| formula | symmetry | functional | result | experiment |
|---|---|---|---|---|
| Br$_2$CuFr | No. 84 | r2SCAN+rVV10 | distance to the convex hull 75 meV/atom; D$_{calc}$ 4.12 g/cm³; formation energy with SOC -1.108 eV atom⁻¹ | - |
| AtCl$_4$Fr | No. 15 | r2SCAN+rVV10 | distance to the convex hull 0.0 meV/atom; D$_{calc}$ 4.62 g/cm³; formation energy with SOC -1.211 eV atom⁻¹ | - |
| AcBr$_6$KNa$_2$ | No. 146 | r2SCAN+rVV10 | distance to the convex hull 70 meV/atom; atomisation energy per atom 3.60 eV atom⁻¹; D$_{calc}$ 3.84 g/cm³; formation energy with SOC -2.007 eV atom⁻¹ | - |
| CH$_8$N$_3$O$_4$PS | No. 15 | r2SCAN+rVV10 | distance to the convex hull 113 meV/atom; atomisation energy per atom 4.10 eV atom⁻¹; D$_{calc}$ 1.84 g/cm³ | - |
| F$_8$H$_2$PdRb | No. 2 | r2SCAN | distance to the convex hull 31 meV/atom; atomisation energy per atom 3.09 eV atom⁻¹; D$_{calc}$ 3.30 g/cm³ | - |
| Cl$_6$IrNa$_3$ | No. 14 | r2SCAN | distance to the convex hull 26 meV/atom; atomisation energy per atom 3.34 eV atom⁻¹; D$_{calc}$ 3.54 g/cm³; formation energy with SOC -1.529 eV atom⁻¹ | - |
| NpO$_6$Pb$_2$Pt | No. 12 | r2SCAN | distance to the convex hull 43 meV/atom; atomisation energy per atom 5.10 eV atom⁻¹; D$_{calc}$ 10.44 g/cm³; formation energy with SOC -1.794 eV atom⁻¹ | - |
| Al$_2$Fe$_2$IrRhTi$_2$ | No. 115 | r2SCAN | distance to the convex hull 0.0 meV/atom; atomisation energy per atom 5.56 eV atom⁻¹; D$_{calc}$ 8.84 g/cm³; formation energy with SOC -0.755 eV atom⁻¹ | - |
| At$_4$NaY | No. 10 | r2SCAN+rVV10 | distance to the convex hull 12 meV/atom; D$_{calc}$ 6.30 g/cm³; formation energy with SOC -1.159 eV atom⁻¹ | - |
| Mn$_6$O$_{12}$Ti | No. 2 | r2SCAN+U | distance to the convex hull 85 meV/atom; D$_{calc}$ 4.93 g/cm³ | - |
| B$_5$F$_3$Ga$_6$O$_{15}$ | No. 176 | r2SCAN | distance to the convex hull 0.0 meV/atom; atomisation energy per atom 5.66 eV atom⁻¹; D$_{calc}$ 4.55 g/cm³ | - |
| BeCN$_2$ | No. 122 | r2SCAN | distance to the convex hull 61 meV/atom; atomisation energy per atom 5.78 eV atom⁻¹; D$_{calc}$ 2.16 g/cm³ | - |
| post-perovskite F$_3$NaZn | - | r2SCAN | distance to the convex hull 13 meV/atom; atomisation energy per atom 3.79 eV atom⁻¹; D$_{calc}$ 4.28 g/cm³ | - |
| Nb$_2$PS$_{10}$ | No. 18 | r2SCAN+rVV10 | distance to the convex hull 0.0 meV/atom; atomisation energy per atom 4.37 eV atom⁻¹; D$_{calc}$ 2.76 g/cm³ | - |
| SrAlTaO5 | C2/c | r2SCAN | distance to the convex hull 9 meV/atom; atomisation energy per atom 6.76 eV atom⁻¹; D$_{calc}$ 5.87 g/cm³; formation energy with SOC -3.320 eV atom⁻¹ | - |
| monoclinic HfO$_2$ | - | r2SCAN | distance to the convex hull 0.0 meV/atom; atomisation energy per atom 7.82 eV atom⁻¹; D$_{calc}$ 10.1 g/cm³; formation energy with SOC -3.797 eV atom⁻¹ | cohesive energy = 7.81 eV per atom (monoclinic, atomization enthalpy at 298 K, thermochemical cycle), density = 10.108 g/cm³ (monoclinic, baddeleyite type, 298 K, X-ray density), formation enthalpy = -1144.7 kJ/mol, or -3.9547 eV/atom (monoclinic, 298 K) |
| CuO$_6$ReSr$_2$ | No. 12 | r2SCAN | distance to the convex hull 50 meV/atom; atomisation energy per atom 5.45 eV atom⁻¹; D$_{calc}$ 6.89 g/cm³; formation energy with SOC -2.233 eV atom⁻¹ | - |
| C$_{11}$H$_{17}$NO$_4$ | No. 9 | r2SCAN+rVV10 | distance to the convex hull 187 meV/atom; atomisation energy per atom 4.57 eV atom⁻¹; D$_{calc}$ 1.32 g/cm³ | - |
| NaCeO2 | I41/amd | r2SCAN+U | distance to the convex hull 0.0 meV/atom; D$_{calc}$ 5.15 g/cm³ | - |
| Na2Sc2RuO6 | C2/m | r2SCAN | distance to the convex hull 51 meV/atom; atomisation energy per atom 5.59 eV atom⁻¹; D$_{calc}$ 4.05 g/cm³ | - |
| NbO$_6$OsRb | No. 8 | r2SCAN | distance to the convex hull 21 meV/atom; atomisation energy per atom 5.60 eV atom⁻¹; D$_{calc}$ 5.61 g/cm³; formation energy with SOC -2.008 eV atom⁻¹ | - |
| AsLaP$_4$ | No. 11 | r2SCAN | distance to the convex hull 4 meV/atom; atomisation energy per atom 4.06 eV atom⁻¹; D$_{calc}$ 4.05 g/cm³ | - |
| C$_{12}$H$_7$FeNO$_3$S$_3$ | No. 4 | r2SCAN+rVV10 | distance to the convex hull 288 meV/atom; atomisation energy per atom 5.22 eV atom⁻¹; D$_{calc}$ 1.79 g/cm³ | - |
| Ag$_{14}$Sn$_2$Te$_9$ | No. 2 | r2SCAN+rVV10 | distance to the convex hull 79 meV/atom; atomisation energy per atom 2.99 eV atom⁻¹; D$_{calc}$ 7.46 g/cm³; formation energy with SOC -0.029 eV atom⁻¹ | - |